{"formula": "triclinic C15H11Cl2N3O2S", "sg": "P-1, No. 2", "xc": "r2SCAN+rVV10", "field gradient Vzz (S) [×10²¹ V/m²]": 21.0, "field gradient's asymmetry (S)": 0.68, "quadrupole coupling size (S) [MHz]": 35.2, "highest NQR line (S) [MHz]": 18.9}